Calculated properties

## beta-gallium oxide, fluorine-iron pair (F_O–Fe_Ga)
DFT (r2SCAN) results
pair binding energy (energy released on pairing) for F_O• + Fe_Ga• -> (F_O-Fe_Ga)••: -0.39 eV
pair binding energy (energy released on pairing) for F_O• + Fe_Ga× -> (F_O-Fe_Ga)•: 0.02 eV
pair binding energy (energy released on pairing) for F_O• + Fe_Ga′ -> (F_O-Fe_Ga)×: 0.71 eV